Compound, Symmetry, Functional, Remark, Result
orthorhombic Al2GeS, "Pna21, #33", r2SCAN, -, total magnetic moment per formula unit 0.00 μB
orthorhombic MnRhBi3, "Cmmm, #65", r2SCAN+rVV10, -, net moment 0.00 μB/formula unit
monoclinic Bi4Ta3O14, "C2/c, #15", r2SCAN, -, net magnetic moment 0.99 μB per formula unit
hexagonal Cu2NCl, "P-6m2, #187", PBEsol, another spin order may be lower, magnetic moment per formula unit 0.83 μB
orthorhombic Eu2Si, "Pnma, #62", HSEsol, the magnetic order is undecided, net moment 0.00 μB/formula unit
tetragonal MoTiTe4, "P4/mmm, #123", PBEsol, another spin order may be lower, net magnetic moment per formula unit 2.32 μB
orthorhombic EuHgGe, "Imm2, #44", PBE+U, another spin order may be lower, total spin moment 7.15 μB/formula unit
monoclinic Mo4FeCo3Si4, "Pm, #6", r2SCAN, -, total spin moment 3.06 μB per formula unit
NiS2O7, P21, PBE, -, magnetic moment 0.00 μB per formula unit
orthorhombic KInBr2, "Cmcm, #63", HSE06+D3, -, magnetic moment 0.00 μB/formula unit
trigonal Co9Ni7H4, "P-3m1, #164", r2SCAN, the magnetic order is undecided, net moment 18.54 μB/formula unit
ZrTiCuAu3, Imm2, PBEsol, another spin order may be lower, magnetic moment 0.64 μB/formula unit
Co8Mn3AlGa4, Pm-3m, HSE06, another spin order may be lower, total spin moment per formula unit 19.5 μB
VNiBe, Pnma, r2SCAN, -, total magnetic moment 0.00 μB per formula unit
TaRu3Co2, P-6m2, PBEsol+SOC, another spin order may be lower, total spin moment 2.37 μB/formula unit
triclinic Mg8V15AsO31N, "P1, #1", r2SCAN+U, the magnetic order is undecided, total magnetic moment 0.00 μB per formula unit
tetragonal V6Ga2N, "I4/mmm, #139", r2SCAN, -, net moment per formula unit 0.00 μB
full-Heusler Mn2VAl, -, MS2, -, net moment per formula unit 2.0 μB
orthorhombic CaZrO3, Pnma, r2SCAN, -, magnetic moment 0.00 μB/formula unit
monoclinic NiAu2AlO6, "C2/c, #15", r2SCAN+U, -, net moment 0.00 μB/formula unit
NiCo, P2/m, PBEsol, another spin order may be lower, total magnetic moment per formula unit 2.29 μB
monoclinic Ca2P3Cl, "C2/c, #15", r2SCANh, -, net moment 0.00 μB/formula unit
monoclinic CdZn3(SeH)Se3Cl, "P21/m, #11", HSE06+D3, -, net magnetic moment per formula unit 0.00 μB
Al2Si2O7, C2/c, r2SCAN+rVV10, -, net moment 0.00 μB/formula unit